Computed values

We ran DFT (r2SCAN) on ZrCoPdAl (space group F-43m) and found that its largest sphere-integrated spin magnetic moment is 1.68 μ_B.
When V6GaSn (space group Amm2) is calculated with DFT (r2SCAN), the largest sphere-integrated spin magnetic moment is 1.51 μ_B and the energy difference E_non-AM − E_AM between the most stable non-altermagnetic and altermagnetic orders is -37 meV per magnetic atom.
When Rb2Ag2NpTe4 (space group C2/m) is calculated with r2SCAN+rVV10, the largest sphere-integrated spin magnetic moment is 3.36 μ_B.
When NiCoSnF6 (space group P312) is calculated with r2SCAN+U, the largest sphere-integrated spin magnetic moment is 2.65 μ_B.
When Rb2MgMnCl6 (space group R-3m) is calculated with r2SCAN+U+rVV10, the largest sphere-integrated spin magnetic moment is 4.47 μ_B.
When Y2MnSnO6 (space group R3) is calculated with r2SCAN+U, the largest sphere-integrated spin magnetic moment is 4.19 μ_B.
When Sr3Co2Ni4P6 (space group Immm) is calculated with DFT (r2SCAN), the largest sphere-integrated spin magnetic moment is 1.11 μ_B.
We ran DFT (r2SCAN) on KCoH3 (space group P63/mmc) and found that its largest sphere-integrated spin magnetic moment is 0.95 μ_B.
We ran DFT (r2SCAN) on Cs2ZnPdF6 (space group Fm-3m) and found that its largest sphere-integrated spin magnetic moment is 1.42 μ_B.
We ran r2SCAN+U on Pb3Fe2(PO4)4 (space group P21/c) and found that its largest sphere-integrated spin magnetic moment is 4.07 μ_B and its energy difference E_non-AM − E_AM between the most stable non-altermagnetic and altermagnetic orders is -1.0 meV per magnetic atom.
We ran r2SCAN+U on MgScVO4 (space group C2/m) and found that its largest sphere-integrated spin magnetic moment is 1.55 μ_B and its energy difference E_non-AM − E_AM between the most stable non-altermagnetic and altermagnetic orders is -6.7 meV per magnetic atom.
We ran r2SCAN+U on Tl2PbNiO6 (space group C2) and found that its largest sphere-integrated spin magnetic moment is 1.67 μ_B.
When TlNiNpS3 (space group P21/m) is calculated with DFT (r2SCAN), the largest sphere-integrated spin magnetic moment is 3.19 μ_B.
We ran r2SCAN+U on Zn2Mn(PO4)2 (space group P21/c) and found that its largest sphere-integrated spin magnetic moment is 4.21 μ_B, its average spin splitting within 1 eV below the valence band maximum is 0.011 eV, its average spin splitting within 1 eV above the conduction band minimum is 0.014 eV and its energy difference E_non-AM − E_AM between the most stable non-altermagnetic and altermagnetic orders is 0.2 meV per magnetic atom.
When Sr2Ti6O13 (space group C2/m) is calculated with r2SCAN+U, the largest sphere-integrated spin magnetic moment is 0.47 μ_B.
When La3GaSi2 (space group Pnma) is calculated with DFT (r2SCAN), the largest sphere-integrated spin magnetic moment is 0.19 μ_B, the average spin splitting within 1 eV below the valence band maximum is 0.017 eV, the average spin splitting within 1 eV above the conduction band minimum is 0.024 eV, the maximum spin polarisation of the current is 16 % and the energy difference E_non-AM − E_AM between the most stable non-altermagnetic and altermagnetic orders is 3.4 meV per magnetic atom.
When In2AlMoO6 (space group R3) is calculated with r2SCAN+U, the largest sphere-integrated spin magnetic moment is 1.75 μ_B.
We ran DFT (r2SCAN) on MnPt3Ga (space group C2/c) and found that its largest sphere-integrated spin magnetic moment is 3.93 μ_B.
When Rb2PtAuO4 (space group Amm2) is calculated with DFT (r2SCAN), the largest sphere-integrated spin magnetic moment is 0.34 μ_B.
When BaBi4Cu3O12 (space group Im-3) is calculated with r2SCAN+U, the largest sphere-integrated spin magnetic moment is 0.62 μ_B.
We ran DFT (r2SCAN) on HfMnZn11 (space group C2/m) and found that its largest sphere-integrated spin magnetic moment is 3.50 μ_B.